DFT results

| formula | space group | case | functional | remark | average in-plane stress (tensile positive) [GPa] |
|---|---|---|---|---|---|
| zinc-blende ZnS | F-43m | -1.5% biaxial strain in the (001) plane | DFT-LDA | doubtful | -1.705 |